Computed values

Crystal; Symmetry; Method; Result
BaPtBi3; Pmn2_1, #31; r²SCAN+rVV10; "unit cell volume 308.0 Å³; number of formula units Z 2; volume per atom 30.80 Å³"
Rb2CaH4; I4/mmm, #139; r2SCAN; "unit cell volume 296.7 Å³; number of formula units Z 2"
Pb3CdSe3Te; R3m, #160; MACE-MPA-0 (machine-learned potential); "unit cell volume (hexagonal axes) 709.7 Å³; number of formula units Z 3"
chalcopyrite MgSnP2; -; r²SCAN+rVV10; unit cell volume (16 atoms) 396.2 Å³